DFT results

r2SCAN gives HfIrPt$_2$ (P4/mmm) a formation energy relative to the convex hull of 26 meV atom⁻¹, an atomisation energy per atom of 7.24 eV per atom, an electronic DOS g(E$_F$) of 0.64 per eV per atom, a bare Sommerfeld coefficient of 6.08 mJ/(mol K²), a ρ of 20.04 g/cm3 and a ΔE$_f$ with SOC of -1.008 eV per atom.
r2SCAN gives Ti3MnRu2 (P4/mmm) a formation energy relative to the convex hull of 2 meV atom⁻¹, an atomisation energy per atom of 5.58 eV per atom, an electronic DOS g(E$_F$) of 0.31 per eV per atom, a bare Sommerfeld coefficient of 4.44 mJ/(mol K²) and a ρ of 7.70 g/cm3.
r2SCAN predicts that Ca$_6$Ag$_2$Sn$_7$ (C2/m) has a formation energy relative to the convex hull of 25 meV atom⁻¹, an atomisation energy per atom of 3.35 eV per atom, an electronic DOS g(E$_F$) of 0.27 per eV per atom, a bare Sommerfeld coefficient of 9.6 mJ/(mol K²), a ρ of 5.08 g/cm3 and a ΔE$_f$ with SOC of -0.613 eV per atom.
r2SCAN predicts that MnNiRuZn (P4mm) has a formation energy relative to the convex hull of 47 meV atom⁻¹, an atomisation energy per atom of 4.07 eV per atom, an electronic DOS g(E$_F$) of 0.64 per eV per atom, a bare Sommerfeld coefficient of 6.00 mJ/(mol K²) and a ρ of 9.22 g/cm3.
r2SCAN+rVV10 predicts that Tl$_2$AgCrS$_4$ (C2/c) has a formation energy relative to the convex hull of 87 meV atom⁻¹, an atomisation energy per atom of 3.44 eV per atom, an electronic DOS g(E$_F$) of 0.25 per eV per atom, a bare Sommerfeld coefficient of 4.72 mJ/(mol K²), a ρ of 5.90 g/cm3 and a ΔE$_f$ with SOC of -0.414 eV per atom.
r2SCAN predicts that HfZr$_3$Ir$_2$ (Pmc2$_1$) has a formation energy relative to the convex hull of 24 meV atom⁻¹, an atomisation energy per atom of 7.04 eV per atom, an electronic DOS g(E$_F$) of 0.73 per eV per atom, a bare Sommerfeld coefficient of 10.32 mJ/(mol K²), a ρ of 11.36 g/cm3 and a ΔE$_f$ with SOC of -0.769 eV per atom.
r2SCAN gives MgRh$_6$Ir (Fm-3m) a formation energy relative to the convex hull of 0.0 meV atom⁻¹, an atomisation energy per atom of 5.36 eV per atom, an electronic DOS g(E$_F$) of 0.94 per eV per atom, a bare Sommerfeld coefficient of 17.68 mJ/(mol K²), a ρ of 12.46 g/cm3 and a ΔE$_f$ with SOC of -0.184 eV per atom.
r2SCAN gives BaAu12 (I4/mmm) a formation energy relative to the convex hull of 15 meV atom⁻¹, an atomisation energy per atom of 3.53 eV per atom, an electronic DOS g(E$_F$) of 0.22 per eV per atom, a bare Sommerfeld coefficient of 6.6 mJ/(mol K²), a ρ of 16.17 g/cm3 and a ΔE$_f$ with SOC of -0.212 eV per atom.
r2SCAN predicts that Ba$_2$Pd$_7$ZnP$_3$ (I-4m2) has a formation energy relative to the convex hull of 46 meV atom⁻¹, an atomisation energy per atom of 4.17 eV per atom, an electronic DOS g(E$_F$) of 0.48 per eV per atom, a bare Sommerfeld coefficient of 14.7 mJ/(mol K²) and a ρ of 8.10 g/cm3.
r2SCAN gives CaPt$_3$In$_2$ (P6/mmm) a formation energy relative to the convex hull of 95 meV atom⁻¹, an atomisation energy per atom of 4.71 eV per atom, an electronic DOS g(E$_F$) of 0.29 per eV per atom, a bare Sommerfeld coefficient of 4.14 mJ/(mol K²), a ρ of 11.64 g/cm3 and a ΔE$_f$ with SOC of -0.690 eV per atom.
r2SCAN predicts that Sr$_2$RuZnN (P4/mmm) has a formation energy relative to the convex hull of 68 meV atom⁻¹, an atomisation energy per atom of 3.62 eV per atom, an electronic DOS g(E$_F$) of 0.45 per eV per atom, a bare Sommerfeld coefficient of 5.35 mJ/(mol K²) and a ρ of 5.37 g/cm3.
r2SCAN predicts that epsilon-Ni$_3$N has a formation energy relative to the convex hull of 31 meV atom⁻¹, an atomisation energy per atom of 4.66 eV per atom, an electronic DOS g(E$_F$) of 0.53 per eV per atom, a bare Sommerfeld coefficient of 4.96 mJ/(mol K²) and a ρ of 8.22 g/cm3. Measurements on Ni3N (hexagonal, P6322) find a density of 7.66 g/cm³.
r2SCAN gives YMnZn11 (C2/m) a formation energy relative to the convex hull of 28 meV atom⁻¹, an atomisation energy per atom of 2.02 eV per atom, an electronic DOS g(E$_F$) of 0.22 per eV per atom, a bare Sommerfeld coefficient of 6.6 mJ/(mol K²) and a ρ of 7.23 g/cm3.
r2SCAN+rVV10 predicts that Cs$_3$Rb$_2$BaBr$_6$ (C2/m) has a formation energy relative to the convex hull of 69 meV atom⁻¹, an atomisation energy per atom of 3.20 eV per atom, an electronic DOS g(E$_F$) of 0.36 per eV per atom, a bare Sommerfeld coefficient of 10.2 mJ/(mol K²) and a ρ of 3.83 g/cm3.
r2SCAN gives Y$_2$Cu$_6$Al (P-3m1) a formation energy relative to the convex hull of 60 meV atom⁻¹, an atomisation energy per atom of 4.15 eV per atom, an electronic DOS g(E$_F$) of 0.42 per eV per atom, a bare Sommerfeld coefficient of 8.91 mJ/(mol K²) and a ρ of 6.79 g/cm3.
r2SCAN+U predicts that Ba$_2$FeInO$_6$ (P4/mmm) has a formation energy relative to the convex hull of 72 meV atom⁻¹, an electronic DOS g(E$_F$) of 0.45 per eV per atom, a bare Sommerfeld coefficient of 10.7 mJ/(mol K²) and a ρ of 6.54 g/cm3.
r2SCAN gives Ni$_{13}$Ga$_3$Ge$_6$ (P3$_1$21) a formation energy relative to the convex hull of 4 meV atom⁻¹, an atomisation energy per atom of 4.50 eV per atom, an electronic DOS g(E$_F$) of 0.42 per eV per atom, a bare Sommerfeld coefficient of 21.6 mJ/(mol K²) and a ρ of 8.87 g/cm3. Experiment gives it a density of 8.74 g/cm³ (X-ray density, X-ray diffraction).
r2SCAN gives YNiPt (P-62m) a formation energy relative to the convex hull of 103 meV atom⁻¹, an atomisation energy per atom of 5.63 eV per atom, an electronic DOS g(E$_F$) of 0.49 per eV per atom, a bare Sommerfeld coefficient of 3.48 mJ/(mol K²), a ρ of 10.88 g/cm3 and a ΔE$_f$ with SOC of -0.796 eV per atom.
r2SCAN+rVV10 predicts that GeAsTe$_2$ (Pmmm) has a formation energy relative to the convex hull of 109 meV atom⁻¹, an atomisation energy per atom of 2.96 eV per atom, an electronic DOS g(E$_F$) of 0.48 per eV per atom, a bare Sommerfeld coefficient of 4.48 mJ/(mol K²), a ρ of 6.53 g/cm3 and a ΔE$_f$ with SOC of 0.076 eV per atom.
r2SCAN gives Ta4CrSi3 (I4/mcm) a formation energy relative to the convex hull of 22 meV atom⁻¹, an atomisation energy per atom of 6.72 eV per atom, an electronic DOS g(E$_F$) of 0.45 per eV per atom, a bare Sommerfeld coefficient of 8.40 mJ/(mol K²), a ρ of 11.82 g/cm3 and a ΔE$_f$ with SOC of -0.567 eV per atom.
r2SCAN predicts that LiGdCu$_2$P$_2$ (P-3m1) has a formation energy relative to the convex hull of 0.0 meV atom⁻¹, an atomisation energy per atom of 4.26 eV per atom, an electronic DOS g(E$_F$) of 0.05 per eV per atom, a bare Sommerfeld coefficient of 0.66 mJ/(mol K²) and a ρ of 6.46 g/cm3.
r2SCAN+rVV10 predicts that Ba$_2$RuZnN (P4/mmm) has a formation energy relative to the convex hull of 91 meV atom⁻¹, an atomisation energy per atom of 3.87 eV per atom, an electronic DOS g(E$_F$) of 0.51 per eV per atom, a bare Sommerfeld coefficient of 6.00 mJ/(mol K²) and a ρ of 6.10 g/cm3.
r2SCAN predicts that Ba$_2$Ga$_3$Al$_5$ (P-4m2) has a formation energy relative to the convex hull of 24 meV atom⁻¹, an atomisation energy per atom of 3.43 eV per atom, an electronic DOS g(E$_F$) of 0.22 per eV per atom, a bare Sommerfeld coefficient of 5.2 mJ/(mol K²) and a ρ of 4.47 g/cm3.
r2SCAN predicts that Ru$_2$PtAl$_3$ (P4/mmm) has a formation energy relative to the convex hull of 51 meV atom⁻¹, an atomisation energy per atom of 5.74 eV per atom, an electronic DOS g(E$_F$) of 0.38 per eV per atom, a bare Sommerfeld coefficient of 5.34 mJ/(mol K²), a ρ of 9.77 g/cm3 and a ΔE$_f$ with SOC of -0.885 eV per atom.